We ran GFN1-xTB (tight binding) on SiGe [Imm2] and found that its unit cell volume (12 atoms) is 277.8 Å³.

We ran HSE on Pt2CuZn [Pmmm, #47] and found that its unit cell volume (4 atoms) is 55.68 Å³.

When CaMg2NP [P4/mmm, #123] is calculated with r2SCAN+D3(BJ), the unit cell volume is 81.58 Å³ and the number of atoms in the cell is 5.

We ran r2SCAN+U on FeScIrO6 [P312, #149] and found that its unit cell volume (Z = 1) is 100.4 Å³.

When Be3HgO4 [I-42m, #121] is calculated with MACE-MPA-0 (machine-learned potential), the unit cell volume is 147.9 Å³ and the number of atoms in the cell is 16.

We ran MACE-MPA-0 (machine-learned potential) on Pd2AgS4 [P2/m, #10] and found that its cell volume V is 276.1 Å³, its number of formula units Z is 2 and its volume per atom is 19.72 Å³.

When NiAl3 [P-6m2, #187] is calculated with GGA-PBEsol, the cell volume is 56.78 Å³ and the number of formula units Z is 1.

When MgCdSn2O6 [Cm] is calculated with MACE-MPA-0 (machine-learned potential), the unit cell volume is 270.3 Å³ and the number of atoms in the cell is 20.

When LiCa3OsO6 [R-3c, #167] is calculated with r²SCAN, the volume of the unit cell (hexagonal axes) is 797.3 Å³, the number of formula units Z is 6 and the volume per atom is 12.08 Å³.

We ran GGA-PBEsol on rock-salt CdS [Fm-3m, #225] and found that its volume of the unit cell is 156.7 Å³ and its number of formula units Z is 4.

When cubic perovskite BaRuO3 is calculated with GGA-PBE, the cell volume V is 66.15 Å³, the number of formula units Z is 1 and the volume per atom is 13.23 Å³.

We ran SevenNet-l3i5 (machine-learned potential) on IrPTe [P21/c] and found that its volume of the conventional unit cell (12 atoms) is 236.0 Å³.

We ran r2SCAN+rVV10 on AuCoO2 [R-3m, #166] and found that its conventional cell volume (hexagonal axes, 12 atoms) is 130.0 Å³ and its volume per atom is 10.83 Å³.

We ran PET-OMat-S (machine-learned potential) on NiAlF6 [R-3, #148] and found that its conventional cell volume (hexagonal axes) is 275.8 Å³ and its number of formula units Z is 3.

When TiPt8 [I4/mmm, #139] is calculated with PET-OMat-S (machine-learned potential), the unit cell volume (18 atoms) is 278.1 Å³ and the volume per atom is 15.45 Å³.

We ran GGA-PBEsol on BaCu2Se2 [Pnma] and found that its conventional cell volume (20 atoms) is 416.4 Å³.

When SrGa2O4 [P63] is calculated with r²SCAN, the cell volume V (42 atoms) is 612.4 Å³.

We ran r2SCAN+D3(BJ)-ATM on Zn7Se2S4Te [Cm] and found that its volume of the conventional unit cell is 597.7 Å³, its number of atoms in the cell is 28 and its volume per atom is 21.35 Å³.

We ran r2SCAN+D3(BJ) on Ti3ZnC [R-3m] and found that its unit-cell volume (hexagonal axes, 15 atoms) is 210.7 Å³ and its volume per atom is 14.05 Å³.

We ran PET-MAD-S 1.6 (machine-learned potential) on Ba3TiMoO8 [R3m] and found that its volume of the conventional unit cell (hexagonal axes) is 657.3 Å³ and its number of formula units Z is 3.

We ran r2SCAN+rVV10 on BaHg2ZnTe4 [I-42m, #121] and found that its conventional cell volume (Z = 2) is 518.2 Å³ and its volume per atom is 32.39 Å³.

When HgZnS2 [R3m, #160] is calculated with GGA-PBE, the volume of the conventional unit cell (hexagonal axes, 12 atoms) is 284.3 Å³.

We ran r2SCAN+rVV10 on PdGeAs2 [Pmc21] and found that its conventional cell volume (Z = 8) is 622.4 Å³ and its volume per atom is 19.45 Å³.

When Ni3Si4 [C2/m, #12] is calculated with r²SCAN, the cell volume V (14 atoms) is 174.9 Å³ and the volume per atom is 12.49 Å³.

When LaIrIn5 [P4/mmm, #123] is calculated with HISS+SOC, the unit-cell volume is 167.0 Å³, the number of formula units Z is 1 and the volume per atom is 23.85 Å³.

We ran GGA-PBEsol on LaAgO [P4/nmm, #129] and found that its conventional cell volume (6 atoms) is 123.3 Å³.

When ScTi [P-6m2, #187] is calculated with GGA-PBE, the volume of the unit cell is 41.10 Å³, the number of formula units Z is 1 and the volume per atom is 20.55 Å³.

We ran GGA-PBEsol on Sc2AgCu [P4mm, #99] and found that its unit cell volume (4 atoms) is 73.25 Å³.

When Ni3Cu3Sn2 [Pm] is calculated with GGA-PBEsol, the unit cell volume (8 atoms) is 104.1 Å³.

We ran r2SCAN+rVV10 on CsMgAuTe2 [I-4m2, #119] and found that its unit cell volume is 319.6 Å³ and its number of formula units Z is 2.

When C8H6ClN [P-1] is calculated with PET-OMAD-S+D3(BJ) (machine-learned potential), the unit cell volume is 341.6 Å³ and the number of formula units Z is 2.

We ran rev-vdW-DF2 on SnSc2Te4 [R3m] and found that its volume of the conventional unit cell (hexagonal axes, 21 atoms) is 639.4 Å³.